Computed values

1. B1 NaH: PBEsol volume of the conventional unit cell 110.0 Å³, number of atoms in the cell 8, volume per atom 13.75 Å³
2. Na6CS [P-6m2]: PBEsol volume of the conventional unit cell 169.3 Å³, number of atoms in the cell 8
3. rhombohedral Ge2Si2C [R3m, No. 160]: GFN1-xTB (tight binding) volume of the conventional unit cell (hexagonal axes) 542.3 Å³, number of formula units Z 6, volume per atom 18.08 Å³
4. orthorhombic YRhPtAu [Pmmm, No. 47]: HSE06 volume of the conventional unit cell 69.36 Å³, number of atoms in the cell 4
5. orthorhombic ZrNbGe2 [Immm, No. 71]: PBE volume of the conventional unit cell (8 atoms) 145.0 Å³
6. MoAl5 [P6322]: WC volume of the conventional unit cell (12 atoms) 183.1 Å³
7. monoclinic In3BP2Sb2 [Cm, No. 8]: r²SCAN volume of the conventional unit cell (Z = 2) 412.3 Å³
8. LiDyS2 [P63mc]: r²SCAN volume of the conventional unit cell (Z = 2) 164.6 Å³